Computed values

[PET-OMat-S+D3(BJ) (machine-learned potential)] Rb2KNb3O9 (P3m1), external pressure of 6 GPa: volume per atom = 13.1 Å^3/atom
[r²SCAN+SOC] palladium disulfide (C2/m) (remark: The undoped crystal's own electrons and holes change the coefficient by 10 μV/K or more up to 10¹⁹ per cm³ at 300 K, up to 10²⁰ at 600 K and up to 10²⁰ at 900 K, and the second set's often at heavier doping and lower temperature too. Those values, of which some even have their sign reversed, hang on the gap, and on giving electrons and holes the same relaxation time. r2SCAN usually makes a gap too narrow. HSE06 gives these bands a gap of 0.84 eV): intrinsic Seebeck coefficient at 300 K = -96 μV K⁻¹, intrinsic Seebeck coefficient at 600 K = -71 μV K⁻¹, intrinsic Seebeck coefficient at 900 K = -68 μV K⁻¹
[OFR2] dicobalt boride (Pnma) (remark: doubtful: it includes the strain energy of another functional's geometry): formation energy from the elements = -0.21 eV per atom
[r²SCAN+SOC] Sc4Co2Ir (R-3m): μ_orb of Co (spins ∥ a) = 0.044 Bohr magnetons, μ_orb of Ir (spins ∥ a) = 0.011 Bohr magnetons, cobalt orbital moment m_orb for the [0.50 1 0.26] spin direction = 0.045 Bohr magnetons, iridium orbital moment m_orb for the [0.50 1 0.26] spin direction = 0.011 Bohr magnetons
[r²SCAN+rVV10] CsTlUTe3 (P21/m): energy above the ground-state hull = 34 meV atom⁻¹, atomisation energy per atom = 3.71 eV per atom, density = 6.63 g/cm^3, formation energy per atom including spin-orbit coupling = -0.932 eV per atom
[HSE06+SOC] CaCuScSe3 (P21/m), holes: Seebeck coefficient S at T = 300 K and doping concentration 1e+18 cm⁻³ = 538 μV K⁻¹, Seebeck coefficient S at T = 300 K and doping concentration 1e+19 cm⁻³ = 342 μV K⁻¹, Seebeck coefficient S at T = 300 K and doping concentration 1e+20 cm⁻³ = 164 μV K⁻¹, Seebeck coefficient S at T = 300 K and doping concentration 1e+21 cm⁻³ = 19 μV K⁻¹
[r2SCAN meta-GGA] La2CoSn4 (Amm2): magnetic moment per atom = 0.00 Bohr magnetons per atom
[r2SCAN meta-GGA] Ti (Fmmm): d ln μ/d ln V of the magnetic moment μ = 2.34, bulk modulus (K) = 91.1 GPa [measured: Ti (P63/mmc): bulk modulus 106.4 GPa (300 K, isothermal)]
[HSE06 hybrid DFT] Pb3O5 (Cmce): theoretical minimum direct band gap = 1.93 eV, theoretical energy gap including spin-orbit interaction = 1.96 eV, theoretical minimum direct band gap with spin-orbit coupling = 1.96 eV
[r2SCAN meta-GGA] ordered Cs0.5Li0.5OsO4 (C2/m): hole effective mass m_h* at 9° to the [101] axis = 24 m₀, hole mass along the b-axis = 25 m₀
[mTASK] YInGe2O7 (C2), +1% (001) biaxial strain: theoretical band gap = 5.02 eV
[HSE06 hybrid DFT] hexagonal gallium nitride, Si(Ga)-F(i) associate (remark: Si_Ga–F_i(+2) can rearrange into a lower defect; F_i can rearrange into a lower defect): E_bind (Fermi level at the valence band maximum, positive means attraction) = -0.43 eV
[r²SCAN+rVV10] potassium hexabromoiridate(IV) (C2/m): μ_0M_s = 0.045 T, spin polarization at E_F = -99 %
[r²SCAN+rVV10 with HSE06 band edges] P63mc CdSe(11-20)/P2/c YTaO4(010) stack: valence band step from YTaO4 to CdSe = 2.71 eV, conduction band step from YTaO4 to CdSe = -1.46 eV
[r2SCAN meta-GGA] ordered RuSn0.5Ge0.5 (P4/mmm), 119Sn nuclear gamma resonance (NGR) spectrum: Sn isomer shift relative to CaSnO3 or SnO2 = 1.45 mm/s, QS(Sn) = 0.14 mm/s, principal component of the electric field gradient at the tin site = -1.69 ×10²¹ V/m², Sn-site field-gradient asymmetry parameter = 0.00
[r²SCAN with HSE06 band edges] YCuS2 (Pnma), point defect v(S), 4c position, (x, y, z) = (0.3, 0.25, 0.26), growth chemical potentials minimizing the defect's E_form (remark: further charges may be stable): formation energy in the +2 charge state with the Fermi level at the valence band maximum = 0.65 eV, formation energy in the +1 charge state with the Fermi level at the valence band maximum = 2.06 eV, formation energy in the 0 charge state with the Fermi level at the valence band maximum = 3.27 eV, formation energy in the -1 charge state with the Fermi level at the valence band maximum = 6.00 eV, formation energy in the -2 charge state with the Fermi level at the valence band maximum = 8.98 eV